First-principles data

formula; symmetry; theory; remark; result
ordered Hf₃.₅Ti₀.₅Mo₃; Pm; r²SCAN; -; "unit cell volume 259.1 Å³; number of atoms in the cell 14"
carbon dioxide (CO₂); Pa3̄; HSE06+D3; doubtful: two programs disagree under rVV10; "unit cell volume 183.5 Å³; number of atoms in the cell 12; volume per atom 15.29 Å³"
Ba₂Fe₃B₅; C2; r²SCAN; -; "unit cell volume (20 atoms) 283.8 Å³; volume per atom 14.19 Å³"
Al₆MoO₁₂; R3̄; PET-OMAD-S (machine-learned potential); -; unit cell volume (hexagonal axes, Z = 3) 516.4 Å³
CaAgCuSi2; I-4m2; r2SCAN-L; -; unit cell volume (Z = 2) 177.4 Å³
Cs₄Ge₃S₃; Fmm2; GGA-PBEsol; -; "unit cell volume 1411 Å³; number of formula units Z 4"
In2GaPSb2; P-4m2; AM05; -; "unit cell volume 355.0 Å³; number of atoms in the cell 12"
Pd5Ag2Se; I4mm; vdW-DF-C09; -; "unit cell volume 252.3 Å³; number of formula units Z 2; volume per atom 15.77 Å³"
KHg₃NiF₉; P6̄c2; PBE+U; -; "unit cell volume 541.0 Å³; number of atoms in the cell 28; volume per atom 19.32 Å³"
MgCdCu2Te4; I-4m2; GGA-PBEsol; -; "unit cell volume 370.5 Å³; number of atoms in the cell 16"
Nb2S; P4/nmm; rVV10; -; unit cell volume (Z = 2) 107.4 Å³
V₂CoNi₂Si₄; P3m1; PET-OMat-S (machine-learned potential); -; "unit cell volume (9 atoms) 121.7 Å³; volume per atom 13.53 Å³"
BaPb₂Te₃; P3̄m1; MACE-MPA-0 (machine-learned potential); -; unit cell volume (Z = 1) 229.9 Å³
Ag₂HgGeS₂Se₂; Fmm2; r²SCAN; -; unit cell volume (Z = 4) 794.6 Å³
Ti₅Ga; Cmmm; SevenNet-0 (machine-learned potential); doubtful: it relaxed to a cell whose proportions differ from the given one's by over 8%; unit cell volume (12 atoms) 200.4 Å³
BaNbO₃; P6₃/mmc; r2SCAN+rVV10; -; "unit cell volume 421.2 Å³; number of formula units Z 6"
Ba2PtSi; P21/m; r²SCAN; -; "unit cell volume 250.4 Å³; number of atoms in the cell 8"
Na5MnO4; Pmn21; r²SCAN; -; "unit cell volume (Z = 2) 266.2 Å³; volume per atom 13.31 Å³"
FeAlO₃; R3̄; r2SCAN+U; -; "unit cell volume (hexagonal axes) 281.4 Å³; number of atoms in the cell 30; volume per atom 9.380 Å³"
ScGe₂SbSe₅; P3m1; rVV10; -; unit cell volume (9 atoms) 233.6 Å³
TlBa₂BiO₆; Fm3̄m; GGA-PBEsol; -; unit cell volume (Z = 4) 630.0 Å³
YPt₅; P6/mmm; GGA-PBEsol; -; "unit cell volume 106.4 Å³; number of atoms in the cell 6"
Ca2Fe7O11; P-1; r2SCAN+U; -; "unit cell volume 212.4 Å³; number of formula units Z 1"
Y₂PtSe₅; P3̄m1; r2SCAN+rVV10; -; "unit cell volume 220.9 Å³; number of atoms in the cell 8; volume per atom 27.61 Å³"